Simulation summary

Sr3WN4 [Pmn21] by HSE06 -> computed band gap 3.13 eV